formula  space group  method  remark  result
tetragonal Zn4Nb3Hf  I4/mmm  DFT-PBEsol  -  unit-cell volume (16 atoms) 254.7 Å³
tetragonal Eu2TeF2  I4/mmm  DFT-r2SCAN  -  unit-cell volume (Z = 2) 221.3 Å³
rhombohedral MgCaSe2  R3m  vdW-DF-C09  -  unit-cell volume (hexagonal axes, Z = 3) 277.3 Å³
orthorhombic Mo2NbW  Imm2  DFT-PBEsol  -  unit-cell volume 127.2 Å³; number of formula units Z 2
monoclinic PdTiSi2  P21/m  PET-OMat-S (machine-learned potential)  -  unit-cell volume 121.2 Å³; number of formula units Z 2; volume per atom 15.15 Å³
monoclinic RhSc2Si2  C2/m  DFT-r2SCAN  -  unit-cell volume 340.2 Å³; number of atoms in the cell 20
cubic InLi3Ru8Nb4  Pm-3m  DFT-r2SCAN  -  unit-cell volume (Z = 1) 233.7 Å³; volume per atom 14.61 Å³
trigonal TaSiC2  P3m1  DFT (LDA)  -  unit-cell volume 47.73 Å³; number of atoms in the cell 4
weberite-type calcium pyroantimonate  -  r2SCAN+U  -  unit-cell volume (Z = 4) 559.7 Å³
Al12AgAu3  Im-3m  DFT-PBE  -  unit-cell volume 534.4 Å³; number of formula units Z 2; volume per atom 16.70 Å³
rutile tin dioxide  -  MACE-MPA-0 (machine-learned potential)  -  unit-cell volume (Z = 2) 75.20 Å³
TiCu3  P4/mmm  EAM (force field)  doubtful: it relaxed to a cell whose proportions differ from the given one's by over 8%  unit-cell volume 53.82 Å³; number of atoms in the cell 4